DFT results

## VFe$_4$AlSi$_2$ (#166), (11$\bar{2}$0) slab, 5.9 Å film
PET-OMat-S (machine-learned potential) results
surface energy: 2.34 J/m²

## BaSO$_3$ (#160), (11$\bar{2}$0) slab
DFT-r2SCAN results
surface energy: 0.27 J/m²

## CaCd$_2$ (#74), (011) slab
DFT-r2SCAN results
surface energy: 0.62 J/m²

## Ca$_3$Ga$_4$Al$_2$ (#12), (010) slab, 4.4 Å film
DFT-HSE06 results
remark: doubtful: it includes the strain energy of another functional's geometry
surface energy: 0.91 J/m²